Calculated properties

Formula  Symmetry  Theory  Result  measured
AlGa3S4I4  No. 8  G0W0+BSE  EB of the lowest-lying direct exciton 0.530 eV; BSE refractive index at 589 nm 2.226  -
2H-silver aluminate  -  HSE06+BSE  EB of the lowest-lying direct exciton 0.324 eV; R(589 nm) 17.72 %; 589 nm refractive index 2.454  -
scandium disilicate  No. 14  HSE06+BSE  EB of the lowest-lying direct exciton 1.430 eV; lowest bright exciton energy 5.400 eV; BSE refractive index at 589 nm 1.838  Sc2Si2O7 (thortveitite, C2/m): refractive index = 1.793 (single crystal, at 589 nm, middle principal value)
MgVO3  No. 63  HSE06+BSE  EB of the lowest-lying direct exciton 3.277 eV; lowest bright exciton energy 2.683 eV  -